Calculated properties

Calculations on orthorhombic BaBr2 [Pnma, No. 62] (at the lattice parameters of BaCl2) with HSE06@PBE yield a computed band-gap energy of 4.97 eV.